Calculated properties

Compound & Symmetry & Case & Functional & Remark & Result \\
\hline
Ca$_2$In$_3$Sn$_4$ & C2/m, no. 12 & - & r2SCAN & - & spectral extent of optical hyperbolicity 0.00 eV; average imaginary part of the interband relative permittivity (800–2500 nm) 55 \\
hexagonal Mg (0001)/rutile CoF$_2$ (101) & - & - & r2SCAN+rVV10 & - & smallest cross-interface atomic separation 1.96 Å; interfacial dipole -0.52 eV \\
InAsS4 & I-4 & holes & HSE06+SOC & - & thermopower S with 1e+18 carriers/cm³ at room temperature 589 μV/K; thermopower S with 1e+19 carriers/cm³ at room temperature 393 μV/K; thermopower S with 1e+20 carriers/cm³ at room temperature 214 μV/K; thermopower S with 1e+21 carriers/cm³ at room temperature 114 μV/K \\
Hf$_4$MnRh$_3$ & P4/mmm, no. 123 & (110) face, 11.4 Å thick film & HISS & - & vacuum work function 4.3 eV \\
CdHg$_3$ZnS$_5$ & R3m, no. 160 & - & SCAN+rVV10 & - & ΔH$_f$ -0.4 eV/atom \\
K$_4$FeTe$_3$ & P2$_1$/m, no. 11 & - & r2SCAN+rVV10 & - & crystal density 3.11 g/cm³; E$_{compound}$ − E$_{competing}$ phases 41 meV/atom; E$_{coh}$ 2.96 eV/atom \\
AgAlSiSe4 & I-4 & - & r2SCAN and r2SCAN+rVV10 & signs depend on the cell's orientation & Pockels tensor component r$_{41}$ (electronic part) -1.95 pm/V; Pockels tensor component r$_{63}$ (electronic part) -1.88 pm/V; Pockels tensor component r$_{51}$ (electronic part) 0.17 pm/V; Pockels tensor component r$_{13}$ (electronic part) 0.17 pm/V \\
LiIrGe & P4/nmm, no. 129 & - & r2SCAN & - & ρλ along the worst axis 77.9 ×10⁻¹⁶ Ω m² \\
YPt4Ag & F-43m & - & r2SCAN & - & unscreened plasma frequency 4.96 eV; rms Fermi velocity ⟨v_F²⟩^(1/2) 4.42 ×10⁵ m/s; product of resistivity and mean free path 10.9 ×10⁻¹⁶ Ω m² \\
CaMg$_6$In$_4$ & P$\bar{6}$m2, no. 187 & - & r2SCAN & metallic, and in good metals electrons carry most of the heat & Pugh's ratio B/G 2.70; compressional wave velocity 4.00 km/s; transverse sound velocity 1.99 km/s; mean sound velocity v$_m$ 2.24 km/s; Debye temperature T$_D$ 228 K; amorphous limit of the lattice thermal conductivity 0.52 W/(m·K) \\
Si & - & defect pair of substitutional B and Li at an interstitial site ($\mathrm{B_{Si}}$–$\mathrm{Li_{i}}$) & HSE06 & - & M$_{tot}$ (q = 0) 0 μB \\
Sc$_2$S$_3$ & R$\bar{3}$, no. 148 & - & r2SCAN+D3(BJ) & - & minimum optical phonon frequency ω$_{min}$ at the Γ point (imaginary modes negative) 131.5 cm⁻¹; one-third of the trace of the high-frequency dielectric tensor 7.051; zero-frequency electronic refractive index (directional average) 2.655; birefringence n$_∥$ − n$_⊥$ relative to the optic axis -0.121 \\
PdPt$_3$Ga & Cmcm, no. 63 & - & r2SCAN & - & CIELAB lightness L* 83; redness (a*) 0.00; b* 3; C* value in CIELAB color space 3 \\
PbSnTe$_2$ & R$\bar{3}$m, no. 166 & neutral Te vacancy ($\mathrm{V_{Te}}$), Te-rich & r2SCAN+rVV10 & - & formation energy 2.2 eV \\
SrCu4AsP2 & P4/mmm & - & r2SCAN & - & minimum P–P interatomic distance 2.34 Å; minimum Cu–P interatomic distance 2.39 Å; minimum Cu–As interatomic distance 2.48 Å; minimum Sr–P interatomic distance 3.14 Å \\
BiSbTe$_3$ & R3m, no. 160 & at a temperature of 300 K & r2SCAN+rVV10 & - & median phonon group velocity (heat-carrying modes, minimum-κ direction) 0.86 km/s; κ-weighted median phonon lifetime for transport along the least conductive direction 71 ps \\